DFT results

r²SCAN gives SrGeIrO6 (P-31c) (T = 300 K) a median speed (heat carriers along the best direction) of 2.2 km/s and a median lifetime (heat carriers along the best direction) of 12 ps. r²SCAN gives CaAsP (Pm) (T = 600 K) a median speed (heat carriers along the best direction) of 2.1 km/s and a median lifetime (heat carriers along the best direction) of 2.3 ps. r2SCAN+U gives CaCr2O4 (Pmmn) (at 300 K) a median speed (heat carriers along the best direction) of 3.6 km/s and a median lifetime (heat carriers along the best direction) of 11 ps. r2SCAN+rVV10 predicts that FeTa2S6 (Cm) (T = 600 K) has a median speed (heat carriers along the worst direction) of 1.5 km/s and a median lifetime (heat carriers along the worst direction) of 54 ps.